First-principles data

Calculations on Cd3PbS2Te2 (space group R3m) with MACE-MPA-0 (machine-learned potential) yield a volume of the unit cell (hexagonal axes) of 801.6 Å³, a number of atoms in the cell of 24 and a volume per atom of 33.40 Å³.
Calculations on Y3Ni2Si3 (space group Cmcm) with DFT-r2SCAN yield a volume of the unit cell of 583.0 Å³ and a number of formula units Z of 4.